Calculations on Be1 Ge2 Mg1 P4 in I-4, tetragonal with hybrid DFT (HSE06) yield a theoretical electronic band gap of 1.95 eV. Calculations on ReTe2Cl12 in P-1 (+2.4% uniaxial strain along [001], other dimensions held) with GW (G0W0 from r2SCAN) yield a theoretical electronic band gap of 2.63 eV. Calculations on Cs5ReO6 in C2/m with hybrid DFT (HSE06) yield a theoretical electronic band gap of 3.61 eV. Calculations on MgAuCuSn in F-43m (on the lattice of MgNiCuSn) with HSE03 yield a theoretical electronic band gap of 0.00 eV. Calculations on Ti4WPd3 in P4/mmm with DFT (r2SCAN) yield a theoretical electronic band gap of 0.00 eV. With hybrid DFT (HSE06), we obtain for Ce3 Ho1 N6 Pm2 in C2/m, monoclinic (remark: 4f levels left out) a theoretical electronic band gap of 0.00 eV. With DFT (r2SCAN), we obtain for TaW3C2N2 in Cm (+1.6% uniaxial strain along [001], other dimensions held) a theoretical electronic band gap of 0.00 eV. Calculations on a (1 0 0)-oriented Ag2 Ba1 Ge2 surface in I4/mmm, tetragonal (t_film = 6.8 Å) with hybrid DFT (HSE06) yield a theoretical electronic band gap of 0.00 eV. Calculations on Ba2 O5 Sc1 Y1 in Cmc2_1, orthorhombic with hybrid DFT (HSE06) yield a theoretical electronic band gap of 4.67 eV. Calculations on Br7 Li2 Pu2 in P-1, triclinic with r2SCAN+rVV10 yield a theoretical electronic band gap of 0.30 eV. Calculations on Nb2 Pd1 Sn2 in Pma2, orthorhombic with DFT (r2SCAN) yield a theoretical electronic band gap of 0.00 eV. With PBE0, we obtain for yellow-phase CsSnI3 in Pnma (on the r2SCAN+rVV10 structure) a theoretical electronic band gap of 3.33 eV. With DFT (r2SCAN), we obtain for Gd2 Lu1 O7 Sb1 in Imma, orthorhombic a theoretical electronic band gap of 3.25 eV. With mTASK, we obtain for ordered In0.75Al0.25Sb in Amm2, orthorhombic a theoretical electronic band gap of 0.88 eV. Calculations on GaAl4AsSb4 in R3m with HISS yield a theoretical electronic band gap of 0.75 eV. With hybrid DFT (HSE06), we obtain for Zn3(PO4)2 in P-1 a theoretical electronic band gap of 5.32 eV.